| Crystal | Symmetry | Theory | Hull distance [meV/atom] | Atomisation energy per atom [eV per atom] | Density of states at the Fermi level [per eV per atom] | Unrenormalized Sommerfeld coefficient γ0 [mJ/(mol K²)] | Calculated density [g/cc] | Energy of formation including the spin-orbit interaction [eV per atom] |
|---|---|---|---|---|---|---|---|---|
| Pd2In2Sn | Pmmn | r2SCAN meta-GGA | 50 | 3.71 | 0.28 | 3.30 | 9.16 | -0.456 |
| Ba3CaSn2O9 | P-3m1 | r2SCAN meta-GGA | 115 | 5.06 | 0.44 | 15.8 | 6.07 | -2.371 |
| Ca8PdPt2 | Cm | r2SCAN meta-GGA | 78 | 3.47 | 0.43 | 11.1 | 4.09 | -0.528 |
| TaVCr | Imma | r2SCAN meta-GGA | 0.0 | 5.47 | 0.44 | 3.12 | 11 | -0.105 |